Computed values

[r²SCAN+rVV10] SbSeBr (antimony selenide bromide) (space group Pnma): ∂E_g/∂p = -65.4 meV/GPa, calculated band-gap deformation potential dE_g/d ln V = 1.39 eV, calculated V(∂E_g^dir/∂V) = 0.06 eV, B = 21.2 GPa
[r²SCAN] SrRuSbO6 (space group P312): ∂E_g/∂p = -1.6 meV/GPa, calculated band-gap deformation potential dE_g/d ln V = 0.15 eV, calculated V(∂E_g^dir/∂V) = -0.07 eV, logarithmic volume derivative of the magnetic moment = 0.05, B = 92.9 GPa